Simulation summary

* tetragonal ZrOS: r2SCAN conventional cell volume (Z = 2) 82.66 Å³
* ordered ZnSe0.5Te0.5 [P3m1]: LDA conventional cell volume 98.24 Å³, number of atoms in the cell 4, volume per atom 24.56 Å³
* GeHgS2 [P3m1]: PET-OMat-S (machine-learned potential) conventional cell volume (4 atoms) 105.2 Å³
* Ag: EAM (force field) conventional cell volume (4 atoms) 68.40 Å³
* MnAs2O4 [P42/mbc]: HSEsol conventional cell volume (Z = 4) 411.9 Å³, volume per atom 14.71 Å³
* Gd2Ni [P63/mmc]: r2SCAN conventional cell volume (6 atoms) 158.6 Å³
* SnPb2Si5 [Cm]: HSE06 conventional cell volume 417.2 Å³, number of formula units Z 2
* NaFe4Al8 [I4/mmm]: r2SCAN conventional cell volume 381.4 Å³, number of formula units Z 2
* ordered In0.5Al0.5P0.5Sb0.5 [P3m1]: PET-OMat-S (machine-learned potential) conventional cell volume 111.8 Å³, number of atoms in the cell 4
* KCaGeCl5 [C2/c]: r2SCAN+rVV10 conventional cell volume (32 atoms) 938.2 Å³
* Cu4SiGeTe6 [Cm]: BLYP conventional cell volume 721.7 Å³, number of atoms in the cell 24
* CuCrTaS4 [Imma]: r2SCAN conventional cell volume 496.2 Å³, number of atoms in the cell 28
* AgIr3 [Pm-3m]: LDA conventional cell volume 57.04 Å³, number of atoms in the cell 4
* chalcopyrite AgGaSe2 [I-42d]: LDA conventional cell volume 377.7 Å³, number of atoms in the cell 16
* ordered AlP0.5As0.5 [Cm]: PBEsol conventional cell volume (16 atoms) 345.9 Å³, volume per atom 21.62 Å³
* Sc4Si5Ge3 [Cm]: PBEsol conventional cell volume 402.6 Å³, number of formula units Z 2, volume per atom 16.77 Å³
* ordered Al0.5Ga1.5O3 [Cm]: PBEsol conventional cell volume (20 atoms) 204.7 Å³
* YMnCrO5 [P21/c]: r2SCAN+U conventional cell volume (32 atoms) 351.7 Å³
* AgPd5InSb [I4mm]: PBEsol conventional cell volume (Z = 2) 260.5 Å³, volume per atom 16.28 Å³
* ordered Cd0.5Zn0.5S0.5Se0.5 [P3m1]: MACE-MPA-0 (machine-learned potential) conventional cell volume 99.48 Å³, number of atoms in the cell 4
* Mg3GeO [Imma]: PBEsol conventional cell volume 298.2 Å³, number of formula units Z 4, volume per atom 14.91 Å³
* BaCa2Au6 [Immm]: r2SCAN conventional cell volume (Z = 2) 446.2 Å³, volume per atom 24.79 Å³
* Tl2Ca8O9 [R-3m]: r2SCAN conventional cell volume (hexagonal axes) 870.4 Å³, number of formula units Z 3
* In5AlAsP3Sb2 [Pm]: SG4 conventional cell volume (Z = 1) 333.1 Å³
* Sr2AuC [Cmcm]: LDA conventional cell volume (Z = 4) 373.3 Å³
* Si9O2N6 [P21]: r2SCAN conventional cell volume (34 atoms) 453.2 Å³
* Ba2Sr2SbBr5 [Immm]: r2SCAN+D3(BJ)-ATM conventional cell volume (20 atoms) 765.0 Å³, volume per atom 38.25 Å³
* PtAuZn [I4mm]: r2SCAN conventional cell volume 92.00 Å³, number of atoms in the cell 6
* Al3Ga2P3Se3 [Pmm2]: r2SCAN conventional cell volume (11 atoms) 247.3 Å³
* NaLiPt2 [Imm2]: r2SCAN conventional cell volume 121.3 Å³, number of formula units Z 2, volume per atom 15.16 Å³
* Ca8AgAu3 [P422]: HSE06 conventional cell volume (Z = 1) 368.9 Å³
* Fe2P-type Pt2Ge: PBEsol conventional cell volume (9 atoms) 136.9 Å³, volume per atom 15.21 Å³